formula, symmetry, method, result
C8H8Cu2N8, "P2_1/c, #14", r2SCAN + SOC, valence-band spin splitting 0.00 meV; α (VB spin splitting) 0.00 eV Å; magnitude of the conduction-band spin splitting 0.00 meV; spin-splitting parameter α of the conduction band 0.00 eV Å
K5AgP2, "P6_3/mmc, #194", r2SCAN + SOC, valence-band spin splitting 0.00 meV; α (VB spin splitting) 0.00 eV Å; magnitude of the conduction-band spin splitting 0.00 meV; spin-splitting parameter α of the conduction band 0.00 eV Å
Ba2HfSe4, "I4/mmm, #139", r2SCAN + SOC, valence-band spin splitting 0.00 meV; α (VB spin splitting) 0.00 eV Å; magnitude of the conduction-band spin splitting 0.00 meV; spin-splitting parameter α of the conduction band 0.00 eV Å
Li2Ca2Si2O7, P6122, r2SCAN + SOC, valence-band spin splitting 3 meV; magnitude of the conduction-band spin splitting 0.00 meV
γ-glycine (C2H5O2N), -, r2SCAN + SOC, valence-band spin splitting 2 meV; magnitude of the conduction-band spin splitting 0.00 meV
Li2YbGeO2S2, "C2, #5", r2SCAN + SOC, valence-band spin splitting 14 meV; magnitude of the conduction-band spin splitting 0.00 meV; spin-splitting parameter α of the conduction band 0.13 eV Å
TaCu3Po2Se2, "Cmm2, #35", r2SCAN + SOC, valence-band spin splitting 21 meV; α (VB spin splitting) 0.53 eV Å; magnitude of the conduction-band spin splitting 31 meV; spin-splitting parameter α of the conduction band 0.49 eV Å
Sr2InTaO6, "I4/m, #87", r2SCAN + SOC, valence-band spin splitting 0.00 meV; α (VB spin splitting) 0.00 eV Å; magnitude of the conduction-band spin splitting 0.00 meV; spin-splitting parameter α of the conduction band 0.00 eV Å